First-principles data

According to DFT (r2SCAN), the (11-20) surface of NaBe4SbO7 (P63mc) (ending in half a plane of Be2O4 over NaBe2SbO3, from the bulk band edges) has a surface ionization energy of 7.80 eV.

According to DFT (r2SCAN), monoclinic Cs3AlGe2O7 (C2/c) has a Cs-projected mean phonon frequency of 62 cm^-1, an Al-projected mean phonon frequency of 479 cm^-1, a Ge-projected mean phonon frequency of 295 cm^-1 and an O-projected mean phonon frequency of 438 cm^-1.

According to r²SCAN+U, Cs3NaPu2I9 (C2/m) has a magnitude of m_s(Pu) with SOC of 5.13 Bohr magnetons and a spin contribution to the total magnetic moment with SOC of 10.73 μB per formula unit.

At the DFT (r2SCAN) level, tetragonal CoPdIn2 (P4/mmm) shows a site-projected magnetic moment of Co of 1.38 Bohr magnetons and a site-projected magnetic moment of Pd of 0.04 Bohr magnetons.

At the GLLB-SC level, ZnMoN2 (P63/mmc) shows an electron effective mass m* of 0.53 mₑ.

At the DFT (r2SCAN) level, orthorhombic Ti5Co6Pd (Cmmm) shows an enthalpy of formation of -0.34 eV/atom.

At the TPSS level, Ta2Nb3V (R-3m) (remark: doubtful: it includes the strain energy of another functional's geometry) shows an energy relative to the composition-weighted average of TaV2 and TaNb2 in their Fd-3m forms of 20.97 meV per atom.

According to DFT (r2SCAN), monoclinic Y2Cr4Al3C3 (C2/c) has a single-crystal elastic constant C11 of 282 GPa, a single-crystal elastic constant C12 of 52.9 GPa, a single-crystal elastic constant C13 of 58.9 GPa, a single-crystal elastic constant C22 of 277 GPa, a single-crystal elastic constant C23 of 62.3 GPa and a single-crystal elastic constant C33 of 230 GPa.

At the DFT (r2SCAN) level, hexagonal RbNiH3 (P63/mmc) shows a V_zz(Rb) of 4.69 ×10²¹ V/m², an EFG asymmetry (Rb) of 0.03, a magnitude of the Rb quadrupole coupling constant of 15.1 MHz, a highest pure quadrupole resonance frequency of rubidium of 7.57 MHz, a V_zz(Ni) of -2.63 ×10²¹ V/m² and an EFG asymmetry (Ni) of 0.00.

At the hybrid DFT (HSE06) level, hexagonal BaFe3Ge2 (P63/mmc) shows a calculated VBM–CBM gap of 0.00 eV.

According to DFT (r2SCAN), cubic YMnFe4 (F-43m) has a V_zz(Y) of 0.00 ×10²¹ V/m², a V_zz(Mn) of 0.00 ×10²¹ V/m², a V_zz(Fe) of -6.88 ×10²¹ V/m² and an EFG asymmetry (Fe) of 0.00.

According to DFT (r2SCAN), SrPd4As3 (P4/mmm) has an ε_2^inter(0.5 eV) of 48, an ε_2^inter(0.75 eV) of 26, an ε_2^inter(1 eV) of 24, an ε_2^inter(1.25 eV) of 16, an ε_2^inter(1.5 eV) of 11 and an ε_2^inter(2 eV) of 15.

At the r²SCAN shifted to the HSE06 gap level, orthorhombic antimony trifluoride (P212121) shows a static index of refraction (electronic only) of 1.67, a high-frequency dielectric constant ε_∞ of 2.77, a refractive index at 589 nm of 1.69, a long-wavelength Δn of 0.054, an optical birefringence at 589 nm of 0.062 and an Abbe's number of 36. In experiments on SbF3 (Ama2), the refractive index is 1.667 (at 589 nm, greatest principal value).

At the hybrid DFT (HSE06) level, a neutral Ba vacancy in BaTeSe2 (C2/c) (32-atom cell) shows a calculated largest spacing between adjacent energy levels near the Fermi level of 0.850 eV and a calculated occupied-unoccupied gap of 0.000 eV.

At the r²SCAN+U level, monoclinic sodium hexafluorovanadate(III) shows a T_Curie of 0.49 K, a mean-field critical temperature of 0.62 K, a θ_CW of 0.62 K, a magnon bandwidth of 0.22 meV, a quadratic spin-wave dispersion coefficient of 0.82 meV Å² and an A_ex of 0.01 pJ/m.

According to revTPSS, CsRb2Na3Sb2 (R-3m) has an atomic volume of 44.0 Å3/atom.

At the DFT-PBEsol level, the (10-10) surface of CaCd2 (P63/mmc) (5.1 Å film) (remark: doubtful) shows an electronic DOS in a window of about ±0.2 eV centered on the Fermi energy of 0.727 states/eV per atom.

According to r²SCAN+rVV10, rhombohedral Cs4EuCl6 (R-3c) has a shortest Eu–Cl bond length of 2.86 angstrom and a shortest Cs–Cl bond length of 3.41 angstrom.

According to DFT (r2SCAN), the (100) surface of Y2Si2O7 (Pnma) (ending in 2 O over Si, from the bulk band edges) has a surface electron affinity of 2.38 eV.

At the DFT (r2SCAN) level, orthorhombic Ti4Mn3Cu (Pmmm) shows a V_zz(Cu) of -0.95 ×10²¹ V/m², an EFG asymmetry (Cu) of 0.17, a magnitude of the Cu quadrupole coupling constant of 5.06 MHz and a highest pure quadrupole resonance frequency of copper of 2.54 MHz.

According to DFT (r2SCAN), rhombohedral CsHf2(PO4)3 (R-3c) has an average Bader charge of Cs of 0.91 e, an average Bader charge of Hf of 2.86 e, an average Bader charge of P of 3.91 e and an average Bader charge of O of -1.53 e.

At the r²SCAN+rVV10 level, rhombohedral germanium monosulfide (R-3m) shows a shear modulus of 23 GPa and a modulus of elasticity in tension of 56 GPa.

At the DFT-PBEsol level, cubic V3Zn (Pm-3m) (spin-unpolarized) shows an electronic DOS in a window of about ±0.4 eV centered on the Fermi energy of 1.270 states/eV per atom and an energy difference E − E_FM (reference initialized as FM) of 0.57 meV per V atom.

At the hybrid DFT (HSE06) level, a pair made of a N-on-O substitution and a K-on-Sn substitution (N_{O}–K_{Sn}) in tetragonal tin monoxide shows a total magnetic moment in charge state -2 of 0 Bohr magnetons.

At the optB88-vdW level, orthorhombic BaSr4Sc (Amm2) shows an atomic volume of 47.7 Å3/atom.

According to DFT (r2SCAN), monoclinic K3Ca2OsO6 (C2/m) has a hull distance of 0.0 meV per atom, an E_coh of 4.76 eV/atom, a crystallographic density D_x of 4.55 g/cm3 and a formation energy E_f calculated with spin–orbit coupling (SOC) of -2.103 eV/atom.

At the r²SCAN with spin–orbit coupling level, triclinic AuSeO3 (P-1) (remark: The undoped crystal's own electrons and holes change the coefficient by 10 μV/K or more up to 10¹⁸ per cm³ at 900 K, and the second set's often at heavier doping and lower temperature too. Those values hang on the gap, and on giving electrons and holes the same relaxation time. r2SCAN usually makes a gap too narrow. HSE06 gives these bands a gap of 2.17 eV) shows an intrinsic Seebeck coefficient at 600 K with DOS scattering of -265 μV/K and an intrinsic Seebeck coefficient at 900 K with DOS scattering of -133 μV/K.

At the r²SCAN+rVV10 level, orthorhombic C10H6Cl2O2 (P212121) shows a Cl 3p orbital occupancy per atom of 5.0 and a normalized first moment of the occupied Cl 3p projected density of states about the VBM of -3.88 eV.

According to r²SCAN+rVV10, the Td-WTe2(001)/orthorhombic Ca2Si(100) interface (remark: this method failed a lab check: work of separation) has a work of separation W_sep of 0.70 J/m2.

At the GW (G0W0@r²SCAN) level, orthorhombic Ca2VO4 (Pbam) shows a calculated VBM–CBM gap of 2.31 eV.

At the r²SCAN+U level, orthorhombic calcium copper arsenate hydroxide (P212121) shows a hull distance of 0.0 meV per atom and a crystallographic density D_x of 4.34 g/cm3. Measurements on it find a density of 4.33 g/cm³ (conichalcite, single crystal, natural crystal, minor V for As).

At the DFT (r2SCAN) level, cubic thorium disulfide (Fm-3m) shows a hull distance of 0.0 meV per atom, an E_coh of 6.26 eV/atom, a crystallographic density D_x of 6.60 g/cm3 and a formation energy E_f calculated with spin–orbit coupling (SOC) of -2.309 eV/atom. Experimentally, ThS2 (Pnma) has a cohesive energy of 6.15 eV per atom (heats of formation), a density of 7.3 g/cm³ (pycnometry) and a formation enthalpy of -2.163 eV/atom (298.15 K).